Simulation summary

Formula  Symmetry  Theory  Magnetic moment per formula unit [μB]
monoclinic NaSrCaInO₄  P2/c, monoclinic  r²SCAN  0.00
orthorhombic Pt₂PdSi  Imma, orthorhombic  r²SCAN  0.00
tetragonal CuInGeS₄  I4̄, tetragonal  HSE06+D3  0.00
MgCd2MoO6  C2/m  r²SCAN  0.00
double perovskite LiSr₂ReO₆  Fm3̄m, cubic  r²SCAN  0.00
monoclinic AgGa₄P₃Se₂  C2/c, monoclinic  r2SCAN+rVV10  0.00
monoclinic La₂CuTiO₆  P2₁/c, monoclinic  r²SCAN  0.00
rhombohedral Sc₂PbP  R3̄m, rhombohedral  r2SCAN+rVV10  0.00